Computed values

When Sc$_4$PtCu$_2$Al intermetallic in #166 is calculated with r²SCAN+SOC, the DOS within ~0.2 eV of E$_F$ is 0.657 states/eV per atom.
When TiNbNi$_2$Zn$_2$ intermetallic in #164 (at a pressure of 10 GPa) is calculated with DFT-r2SCAN, the DOS within ~0.2 eV of E$_F$ is 0.381 states/eV per atom.
We ran DFT-PBEsol on titanium cobalt germanide (TiCoGe) in #189 (under biaxial strain of +1.2% in the (0001) plane) (remark: doubtful: the average over energy may be far from the value at the Fermi level itself, and can even change the other way) and found that its DOS within ~0.2 eV of E$_F$ is 0.826 states/eV per atom.
We ran WC on MnRh$_2$In intermetallic in #123 (under biaxial strain of -2% in the (001) plane) and found that its DOS within ~0.2 eV of E$_F$ is 0.646 states/eV per atom, its average electron speed at the Fermi level is 2.579 10⁵ m/s, its spin polarisation of the electronic states near the Fermi level is 71.25 % and its max. atomic spin moment m$_s$ is 3.600 μ_B.
When VW$_2$ intermetallic in #12 is calculated with DFT-PBEsol, the DOS within ~0.2 eV of E$_F$ is 0.506 states/eV per atom, the VRH shear modulus G is 113.8 GPa, the modulus of elasticity (Hill average) is 300.9 GPa, the VRH Poisson's ratio is 0.322, the aggregate compressional wave velocity V$_P$ is 5.253 km s⁻¹ and the isotropic aggregate V$_S$ is 2.691 km s⁻¹.
When Hf$_2$MnRh intermetallic in #123 is calculated with DFT-PBEsol, the DOS within ~0.2 eV of E$_F$ is 0.302 states/eV per atom and the average electron speed at the Fermi level is 3.867 10⁵ m/s.
We ran DFT-PBEsol on manganese tungsten carbide (MnWC$_2$) in #194 and found that its DOS within ~0.2 eV of E$_F$ is 0.497 states/eV per atom, its VRH shear modulus G is 279.8 GPa, its modulus of elasticity (Hill average) is 674.0 GPa, its C$_{11}$ is 688.5 GPa, its C$_{12}$ is 176.5 GPa and its C$_{13}$ is 212.1 GPa.
We ran DFT-PBEsol on the (11$\bar{2}$0) facet of In$_5$Te$_2$SeS$_2$ in #166 (6.2 Å thick film) and found that its DOS within ~0.2 eV of E$_F$ is 0.238 states/eV per atom.
When tungsten ruthenium silicide (WRu$_3$Si$_4$) in #146 (+1.5% [11$\bar{2}$0]/[1$\bar{1}$00] shear strain) is calculated with DFT-HSE06, the DOS within ~0.2 eV of E$_F$ is 0.325 states/eV per atom, the strain energy E$_s$ is 1.277 meV per atom and the τ is 2.046 GPa.
We ran rVV10 on NiTeBr in R3m and found that its DOS within ~0.2 eV of E$_F$ is 0.818 states/eV per atom and its average electron speed at the Fermi level is 3.222 10⁵ m/s.
When InBi intermetallic in #129 (+4.5% biaxial (100) strain at constant perpendicular cell length) is calculated with DFT-r2SCAN, the DOS within ~0.2 eV of E$_F$ is 0.312 states/eV per atom, the strain energy E$_s$ is 22.42 meV per atom and the half-trace of the in-plane stress tensor (compression negative) is 2.287 GPa.
When TaTi2C in P63/mmc (on the lattice of TaMo2C) is calculated with WC, the DOS within ~0.2 eV of E$_F$ is 0.886 states/eV per atom.
We ran DFT-HSE06 on HfScZn$_2$ intermetallic in #225 and found that its DOS within ~0.2 eV of E$_F$ is 0.554 states/eV per atom, its average electron speed at the Fermi level is 3.830 10⁵ m/s, its VRH shear modulus G is 57.17 GPa, its modulus of elasticity (Hill average) is 143.3 GPa, its C$_{11}$ is 135.9 GPa and its C$_{12}$ is 77.36 GPa.
When Hf$_3$Co intermetallic in #123 is calculated with DFT-r2SCAN, the DOS within ~0.2 eV of E$_F$ is 1.073 states/eV per atom and the average electron speed at the Fermi level is 3.033 10⁵ m/s.
We ran HSE03 on SrPt$_2$GaAl intermetallic in #119 and found that its DOS within ~0.2 eV of E$_F$ is 0.416 states/eV per atom.
When Au$_2$InSn$_4$ intermetallic in #166 is calculated with DFT-HSE06 (remark: doubtful), the DOS within ~0.2 eV of E$_F$ is 0.366 states/eV per atom.
When NiCuAl intermetallic in #74 is calculated with MS-PBEl, the DOS within ~0.2 eV of E$_F$ is 0.481 states/eV per atom.
We ran r²SCAN+rVV10 on a two-dimensional (2D) nanosheet of HfSnS$_2$Te$_2$ in #10 (N = 2 layers) and found that its DOS within ~0.2 eV of E$_F$ is 0.140 states/eV per atom.
When barium copper phosphide (BaCu$_2$P$_2$) in #139 (under biaxial strain of +1.2% in the (100) plane) is calculated with DFT-r2SCAN, the DOS within ~0.2 eV of E$_F$ is 0.501 states/eV per atom, the strain energy E$_s$ is 2.292 meV per atom and the half-trace of the in-plane stress tensor (compression negative) is 1.694 GPa.
When manganese iron germanide (MnFeGe) in #194 (at a pressure of 3 GPa) is calculated with DFT (LDA), the DOS within ~0.2 eV of E$_F$ is 0.772 states/eV per atom, the spin polarisation of the electronic states near the Fermi level is 2.02 % and the max. atomic spin moment m$_s$ is 2.103 μ_B.
We ran WC on a film, in (010) orientation, of Pt$_5$In intermetallic (approx. thickness: 8 Å, orientation: {110} (parent cubic basis), substitution: Au for outermost Pt) and found that its DOS within ~0.2 eV of E$_F$ is 0.662 states/eV per atom.
When infinite-layer SrCuO$_2$ (+1.5% uniaxial strain parallel to [001]) is calculated with DFT-r2SCAN, the DOS within ~0.2 eV of E$_F$ is 0.172 states/eV per atom, the average electron speed at the Fermi level is 6.957 10⁵ m/s, the strain energy E$_s$ is 1.510 meV per atom and the stress along the uniaxial loading direction (positive for tension) is 2.456 GPa.
When CaRh2B2 in Fddd is calculated with DFT-PBEsol, the DOS within ~0.2 eV of E$_F$ is 0.191 states/eV per atom.
We ran DFT-HSE06 on the (010) facet of BaSr$_4$Ca$_8$ intermetallic in #12 (8.5 Å thick film) and found that its DOS within ~0.2 eV of E$_F$ is 0.950 states/eV per atom.